DFT results

Within PBEsol0, orthorhombic BaCuSe₃Y (Cmcm) is found to have a volume of the conventional unit cell (24 atoms) of 599.7 Å³. monoclinic La₂PbS₆Sn (P2₁/c) was studied in PBEsol, where its unit cell volume (20 atoms) equals 489.1 Å³ and its volume per atom equals 24.45 Å³. Within HSE06, Fr2Li2ZnCuPo4 (C222) is found to have a unit cell volume (Z = 2) of 680.6 Å³. Within PET-OMAD-S (machine-learned potential), trigonal AlAsGaSb (P3m1) is found to have a volume of the conventional unit cell of 103.6 Å³ and a number of atoms in the cell of 4. tetragonal CuPdTi (I4mm) was studied in PET-MAD-S 1.6 (machine-learned potential), where its unit cell volume equals 85.32 Å³, its number of atoms in the cell equals 6 and its volume per atom equals 14.22 Å³. Within PET-MAD-S 1.6 (machine-learned potential), NbAl4 (I4/m) is found to have a cell volume of 160.3 Å³, a number of atoms in the cell of 10 and a volume per atom of 16.03 Å³. rhombohedral CdCuSr₂ (R3m) was studied in MACE-MPA-0 (machine-learned potential), where its unit cell volume (hexagonal axes) equals 438.0 Å³ and its number of atoms in the cell equals 12. Within r²SCAN, β-Al2TiO5 (Cmcm) is found to have a unit cell volume of 324.7 Å³ and a number of atoms in the cell of 32. Within MACE-MPA-0 (a learned potential that was trained on PBE), at its own relaxed structure and not DFT's, CdCl2-type Cl₂Ni is found to have a unit cell volume (hexagonal axes, 9 atoms) of 213.8 Å³. Within r2SCAN+U, orthorhombic BaO₃V (C222₁) is found to have a conventional cell volume of 774.0 Å³ and a number of formula units Z of 12. Within LDA, tetragonal AlAuMn₂ (P4/mmm) is found to have a unit cell volume of 53.45 Å³ and a number of atoms in the cell of 4. Within r²SCAN, tetragonal Al₅HfNi (P4/mmm) is found to have a unit cell volume (7 atoms) of 111.4 Å³.